Simulation summary

C₃H₇O₃Br in P1, #1 by r2SCAN+D4 → cell volume V (Z = 1) 155.0 Å³
molybdenum cobalt boride (MoCo₂B₄) in Immm, #71 by PBEsol → cell volume V (Z = 2) 112.8 Å³
intermetallic Ni₂Pd₈Al in C2/m, #12 by r2SCAN → volume of the unit cell 311.5 Å³, number of formula units Z 2, volume per atom 14.16 Å³
intermetallic MnCo in P4/mmm, #123 by PBE → volume of the conventional unit cell (2 atoms) 21.08 Å³
intermetallic HfPt₇ in I4/mmm, #139 by GFN1-xTB (tight binding) → unit cell volume 291.7 Å³, number of atoms in the cell 16, volume per atom 18.23 Å³
intermetallic NbRu₃ in P6₃/mmc, #194 by PBEsol → conventional cell volume 114.4 Å³, number of formula units Z 2
cubic perovskite CaNbO₃ in Pm3̄m, #221 by SCAN+rVV10 → volume of the conventional unit cell 63.26 Å³, number of atoms in the cell 5
Ca2Pt2Al in Immm by PET-OMat-S (machine-learned potential) → unit cell volume (Z = 2) 216.9 Å³
B1 Be2 Cl2 K1 O3 in R32, #155 by SevenNet-l3i5 (machine-learned potential) → volume of the conventional unit cell (hexagonal axes, 27 atoms) 455.7 Å³, volume per atom 16.88 Å³
berthierite (FeSb₂S₄) in Pnma, #62 by r2SCANh → unit cell volume (Z = 4) 638.4 Å³, volume per atom 22.80 Å³
CsBa4Sr2TiRu4O18 in P-3m1 by r2SCAN+rVV10 → unit-cell volume (Z = 1) 456.9 Å³
C3 Si1 in C2, #5 by PET-MAD-S 1.6 (machine-learned potential) → unit cell volume (Z = 6) 183.9 Å³